| compound | space group | case | theory | wavenumber of the lowest-lying optical phonon at the Brillouin zone centre (negative if imaginary) [cm^-1] |
|---|---|---|---|---|
| MgIn2SnAs4 | I-42m | +1.5% (001) biaxial strain | r2SCAN | 62.52 |
| Ta4Cr | R-3m | - | HSE06 | 123.6 |
| Cd7S5SeTe | R3m | - | MACE-MPA-0 (machine-learned potential) | 26.72 |
| LuTeF | R-3m | - | r2SCAN | 23.91 |